formula; symmetry; functional; result
VTaLiNaO6; R3; DFT-LDA; "conventional cell volume (hexagonal axes) 307.2 Å³; number of atoms in the cell 30"
Al2AgCuS2Se2; P1; MACE-MPA-0 (machine-learned potential); "unit-cell volume 176.0 Å³; number of atoms in the cell 8; volume per atom 22.00 Å³"